## ThCuAsSe [Pnma]
r2SCAN meta-GGA results
volume: 22.9 Å³ per atom

## AuAgAs2O4 [Pm]
HSE06 hybrid DFT results
volume: 15.8 Å³ per atom